DFT results

formula  space group  functional  vibrational entropy at 50 K [J/(mol K)]  vibrational entropy at 100 K [J/(mol K)]  vibrational entropy at 200 K [J/(mol K)]  vibrational entropy at 298 K [J/(mol K)]  vibrational entropy at 600 K [J/(mol K)]  vibrational entropy at 1000 K [J/(mol K)]  expt.
AsSbSnZn  Cc, no. 9  r2SCAN+rVV10  24.0  61.2  117.6  154.4  222.4  273.2  -
α-H2O4U  -  r2SCAN+rVV10  10.5  32.9  78.4  116.9  203.7  278.6  standard entropy 128.1 J/(mol K) (α, orthorhombic, 298.15 K, adiabatic calorimetry)
Ba2FHI2  P-4m2, no. 115  r2SCAN+rVV10  43.2  102.6  179.4  229.2  325.2  399.6  -
CaN  C2/m, no. 12  DFT (r2SCAN)  1.8  9.4  28.2  43.6  74.6  99.0  -
Ag2Fr2Se4Zr  C222, no. 21  r2SCAN+rVV10  99.0  205.2  341.1  425.7  580.5  694.8  -
Ru3Sn7  Im-3m, no. 229  DFT (r2SCAN)  44  140  285  379  549  676  -
Ca2ZnP2  Cmc21  DFT (r2SCAN)  11.0  42.5  103.5  147.0  230.5  293.5  -
As2MnO8Zr  I-4m2, no. 119  r2SCAN+U  11  50  143  222  395  539  -
Cl2Eu7F12  P-6, no. 174  DFT (r2SCAN)  67  214  475  657  1008  1273  -
scheelite GeHfO4  -  DFT (r2SCAN)  4.8  21.6  62.4  100.2  186.0  258.0  -
Pt2Te3  R-3m, no. 166  r2SCAN+rVV10  26.5  77.5  152.0  199.0  284.5  348.0  -
H6NaRuY  F-43m, no. 216  DFT (r2SCAN)  6.3  28.8  72.9  110.7  205.2  297.0  -
Cu2MnS2Se2Sn  C2, no. 5  DFT (r2SCAN)  40.8  107.2  212.8  284.8  420.0  520.8  -
Au2S2Sb  C2/m, no. 12  r2SCAN+rVV10  52.5  99.0  164.5  208.5  292.5  355.0  -
Cl4OsSc4  C2/c, no. 15  DFT (r2SCAN)  18.9  79.2  193.5  273.6  424.8  538.2  -
Zr3AlN  Cmcm  DFT (r2SCAN)  6.0  31.0  83.5  124.0  204.5  267.0  -
zircon-type CaCrO4  -  DFT (r2SCAN)  7.8  31.2  80.4  120.0  206.4  277.8  standard entropy 134 J/(mol K) (single crystal, 298 K)
AlAs3Ba3  Cmce, no. 64  r2SCAN+rVV10  50.4  125.3  226.8  292.6  411.6  500.5  -
MgO10P2V2  C2/m, no. 12  r2SCAN+U  9  45  136  222  422  596  -
IrK4O4  C2/m, no. 12  DFT (r2SCAN)  29.7  92.7  195.3  269.1  413.1  524.7  -
Be3Ta  R-3m, no. 166  DFT (r2SCAN)  2.8  12.4  36.0  60.0  117.2  165.2  -
Ge2O6Zr  C2/c, no. 15  DFT (r2SCAN)  14.4  45.9  114.3  171.9  300.6  407.7  -
AgNa2Sb  Cmcm, no. 63  r2SCAN+rVV10  28.8  72.8  133.2  171.6  240.0  290.8  -
InGaN2  I-42d  DFT (r2SCAN)  5.2  20.0  50.4  76.8  136.0  184.0  -
Au3FrRb2Sb2  R-3m, no. 166  r2SCAN+rVV10  131.2  241.6  370.4  448.8  587.2  688.8  -
As4HfPd4TiZr  Pm, no. 6  DFT (r2SCAN)  40  132  284  385  571  710  -
CaO8Ti4  P-1, no. 2  r2SCAN+U  10  44  134  220  413  571  -
Ac2Ce2O7  Fd-3m, no. 227  DFT (r2SCAN)  26  86  199  287  463  601  -
CsF5PdRb2  P4/mbm, no. 127  DFT (r2SCAN)  57.6  140.4  257.4  335.7  485.1  597.6  -
As4CdIn4S  R3m, no. 160  r2SCAN+rVV10  67  156  293  385  554  681  -
Ba2OP2Zn2  C2/m, no. 12  DFT (r2SCAN)  28.7  84.7  175.0  238.0  354.9  443.1  -
Mn4O9Ta2  P-3c1, no. 165  r2SCAN+U  21  80  207  315  544  728  -